First-principles data

At the PET-MAD-S 1.6 (machine-learned potential) level, SrLa₂Pd₉ (R3̄m) shows a conventional cell volume (hexagonal axes, 36 atoms) of 696.1 Å³ and a volume per atom of 19.34 Å³.